Ni2NbAl (Fm-3m) by PBE+D3 → volume of the unit cell (Z = 4) 208.2 Å³
LaPt4Zn intermetallic (F-43m, no. 216) by DFT-PBEsol → volume of the unit cell 431.3 Å³, number of formula units Z 4, volume per atom 17.97 Å³
CaV2O6 (C2/m) by DFT-r2SCAN → volume of the unit cell 255.8 Å³, number of formula units Z 2, volume per atom 14.21 Å³
CaLa2SnO6 (R-3) by DFT-r2SCAN → volume of the unit cell (hexagonal axes) 434.4 Å³, number of formula units Z 3, volume per atom 14.48 Å³